DFT results

Compound  Space group  Functional  Remark  Result
K2I2BrCl  P1, triclinic  PET-MAD-S 1.6 (machine-learned potential)  -  unit cell volume 237.0 Å³; number of formula units Z 1
ThOSe  P4/nmm  r²SCAN+rVV10  -  conventional cell volume 114.1 Å³; number of atoms in the cell 6
ZnPb3Si5O14  P321, trigonal  hybrid DFT (HSE06)  -  volume of the unit cell (23 atoms) 294.2 Å³
BaPTe3  P21/c, monoclinic  DFT (PBEsol)  -  cell volume (Z = 4) 668.2 Å³
Ru2HfSrGe2  Pmn21, orthorhombic  PET-OMat-S (machine-learned potential)  -  unit cell volume 233.9 Å³; number of formula units Z 2; volume per atom 19.49 Å³
TaScPb2S6  Pmna, orthorhombic  DFT (PBE)  -  cell volume (Z = 2) 463.7 Å³; volume per atom 23.19 Å³
CsTe2O6  R-3m, rhombohedral  PET-MAD-S 1.6 (machine-learned potential)  doubtful  volume of the conventional unit cell (hexagonal axes) 856.0 Å³; number of formula units Z 6
CdBiO2I  I4mm, tetragonal  r²SCAN+rVV10  -  cell volume (10 atoms) 203.6 Å³; volume per atom 20.36 Å³
In8P5Sb3  Pm  DFT (r2SCAN)  -  unit cell volume (16 atoms) 464.2 Å³
In2Ga3P2Sb3  Cm  r²SCAN+D3(BJ)-ATM  -  unit cell volume (20 atoms) 539.5 Å³
SrFeN2  P-1  DFT (r2SCAN)  -  unit cell volume 229.8 Å³; number of formula units Z 4
Ni3Hf2Si  P63/mmc, hexagonal  DFT (r2SCAN)  -  cell volume 164.2 Å³; number of formula units Z 2
LaBa2SbO6  R-3, rhombohedral  DFT (r2SCAN)  -  volume of the conventional unit cell (hexagonal axes, Z = 3) 484.0 Å³
WFr3F7  P4/mbm, tetragonal  r²SCAN+U  -  cell volume V (Z = 2) 491.5 Å³; volume per atom 22.34 Å³
palmierite-type tribarium phosphate  -  DFT (r2SCAN)  -  conventional cell volume (hexagonal axes, Z = 3) 574.5 Å³
CaPdGa2Ge  I4mm  DFT (r2SCAN)  -  unit cell volume (10 atoms) 190.9 Å³
hcp ruthenium metal  -  PET-OMat-S (machine-learned potential)  -  cell volume 27.54 Å³; number of atoms in the cell 2
HfTi4CN4  R3m, rhombohedral  DFT (PBEsol)  -  volume of the unit cell (hexagonal axes, 30 atoms) 296.0 Å³; volume per atom 9.866 Å³
Rh2MnMg  Fm-3m, cubic  DFT (PBEsol)  not the ground state  unit cell volume 220.2 Å³; number of atoms in the cell 16; volume per atom 13.76 Å³
AlTlI4  P21/c, monoclinic  HSEsol  -  unit-cell volume (24 atoms) 1005 Å³
V4NbTaN6  Amm2, orthorhombic  PET-OMAD-S (machine-learned potential)  -  volume of the conventional unit cell 217.7 Å³; number of formula units Z 2
CsN3 (caesium azide)  P4/mmm, tetragonal  MS0  -  cell volume 92.67 Å³; number of atoms in the cell 4; volume per atom 23.17 Å³
V4Fe5Ga  P4/mmm  DFT (PBEsol)  -  cell volume V (Z = 1) 114.1 Å³
InGe2SbTe5  P3m1, trigonal  rev-vdW-DF2  -  unit cell volume 266.3 Å³; number of formula units Z 1
cubic perovskite lead hafnium oxide  -  RPBE  -  unit-cell volume (5 atoms) 73.43 Å³
TaHf6B7  C2/m, monoclinic  DFT (PBE)  -  cell volume V 386.3 Å³; number of formula units Z 2
CaBa2S3  Immm, orthorhombic  r²SCAN+rVV10  -  conventional cell volume 352.6 Å³; number of atoms in the cell 12
Ta2AlC MAX phase  P63/mmc  BEEF-vdW  -  cell volume (Z = 2) 115.5 Å³
γ-titanium monoaluminide  -  EAM (force field)  -  volume of the unit cell 33.46 Å³; number of formula units Z 1; volume per atom 16.73 Å³
Al5PtMg  P4/mmm, tetragonal  DFT (LDA)  -  unit-cell volume 118.7 Å³; number of atoms in the cell 7; volume per atom 16.96 Å³
Hf2UMgN4  I4/mmm, tetragonal  DFT (r2SCAN)  -  unit-cell volume 194.4 Å³; number of atoms in the cell 16
TaZrMoP3  R3  r²SCAN+SOC  -  unit cell volume (hexagonal axes, 18 atoms) 291.5 Å³